Calculations on HfZrTiPd4As4 [Pm, #6] with r2SCAN meta-GGA yield a shear modulus of 53.7 GPa, a Young's modulus of 142 GPa, a Poisson ratio of 0.33, a density of 8.91 g/cm³, a hydrostatic bulk modulus of 134 GPa and a universal anisotropy index of 0.24.
With r²SCAN+U, we obtain for La2MgFeO6 [C2/m, #12] a shear modulus of 73.3 GPa, a Young's modulus of 189 GPa, a Poisson ratio of 0.29, a density of 6.30 g/cm³, a hydrostatic bulk modulus of 149 GPa and a universal anisotropy index of 0.42.
With r2SCAN meta-GGA, we obtain for Li2NiMn3O8 [P4332] a shear modulus of 74 GPa and a Young's modulus of 189 GPa.
With r²SCAN+rVV10, we obtain for LaSe2S [Cmcm, #63] a shear modulus of 30.4 GPa, a Young's modulus of 76.9 GPa, a Poisson ratio of 0.26, a density of 5.65 g/cm³, a hydrostatic bulk modulus of 47.2 GPa and a universal anisotropy index of 2.5.
With r2SCAN meta-GGA, we obtain for Ta2O5 [C2/m, #12] a shear modulus of 26.1 GPa, a Young's modulus of 69.4 GPa, a Poisson ratio of 0.33, a density of 5.98 g/cm³, a hydrostatic bulk modulus of 17.7 GPa and a universal anisotropy index of 15. Measurements on Ta2O5 (phase not stated) find a shear modulus of 58 GPa (effective C44 of textured sputtered film, surface acoustic waves), a Young's modulus of 117 GPa (solid (dense) thin film), a Poisson's ratio of 0.29 (film) and a density of 8.2 g/cm³ (printed as specific gravity).
With r²SCAN+rVV10, we obtain for KInBr4 [Pnna, #52] a shear modulus of 6.1 GPa, a Young's modulus of 15.9 GPa, a Poisson ratio of 0.31, a density of 3.80 g/cm³, a hydrostatic bulk modulus of 13.7 GPa and a universal anisotropy index of 0.69.
With r2SCAN meta-GGA, we obtain for Ba2SrAg6 [P6/mmm] a shear modulus of 16.6 GPa, a Young's modulus of 43.4 GPa, a Poisson ratio of 0.31, a density of 6.47 g/cm³, a hydrostatic bulk modulus of 35.4 GPa and a universal anisotropy index of 0.35.
Calculations on VCrH4 [P4/mmm, #123] (nonmagnetic calculation) with r2SCAN meta-GGA yield a shear modulus of 109 GPa and a Young's modulus of 276 GPa.
Calculations on V6RuIr5 [Cmmm, #65] with r2SCAN meta-GGA yield a shear modulus of 115 GPa, a Young's modulus of 301 GPa, a Poisson ratio of 0.31, a density of 13.8 g/cm³, a hydrostatic bulk modulus of 269 GPa and a universal anisotropy index of 0.66.
Calculations on Y2Ir5P2 [R-3m, #166] with r2SCAN meta-GGA yield a shear modulus of 99 GPa and a Young's modulus of 257 GPa.
Calculations on Sc6Pt5Ag [Immm, #71] with r2SCAN meta-GGA yield a shear modulus of 35 GPa and a Young's modulus of 98 GPa.
Calculations on ScAuSi [P63mc, #186] with r2SCAN meta-GGA yield a shear modulus of 63.9 GPa, a Young's modulus of 163 GPa, a Poisson ratio of 0.28, a density of 8.40 g/cm³, a hydrostatic bulk modulus of 120 GPa and a universal anisotropy index of 0.19.